r2SCAN run on LaGaIrO6 [P-31c], at 300 K finished: median free path ℓ of the phonons that carry heat = 15 nm, median group velocity v_g of the heat carriers = 2.6 km/s, median τ_ph (heat carriers) = 6.0 ps
Boltzmann equation in r²SCAN+U, with Sr's mass set to 226 run on SrMn2O(PO4)2 [C2], temperature: 300, mass of: Sr, mass: 226.0 (remark: without scattering by spins) finished: average lattice thermal conductivity at 300 K (BTE, r2SCAN+U) with the atomic mass of one element changed = 2.03 W/m-K, κ_L along the highest-κ_L direction with one element's mass modified (BTE, r²SCAN+U, 300 K) = 3.11 W/m-K, r2SCAN+U BTE phonon thermal conductivity κ_ph in the direction of poorest heat conduction at 300 K, with one element's atomic mass changed = 1.02 W/m-K, max/min anisotropy of κ_lat at 300 K from the r2SCAN+U phonon BTE with mass substitution on one element = 3.04, r2SCAN+U BTE mean phonon thermal conductivity κ_ph at 300 K with no isotope disorder and the mass of one element substituted = 2.03 W/m-K, κ_L along a at 300 K (r2SCAN+U BTE, one element's mass changed) = 3.09 W/m-K
PET-OMat-S (machine-learned potential) run on CaSc₂Rh₃ [P4/mmm, No. 123] finished: atomic volume = 17.9 Å³ per atom
HSE06+D3 run on 4H-CdBr₂ finished: calculated bandgap = 4.08 eV; vs expt.: CdBr2 (R-3m): band gap 4.47 eV